compound & space group & functional & interband ε$_2$ averaged over 800–2500 nm \\
\hline
hexagonal Dy$_5$NiPb$_3$ & P6$_3$/mcm & r²SCAN & 28 \\
LaIrSn2 & Cmcm & r²SCAN & 23 \\
Ti2CdC & P63/mmc & r²SCAN & 23 \\
Ni2RuIr2 & Immm & r²SCAN & 91 \\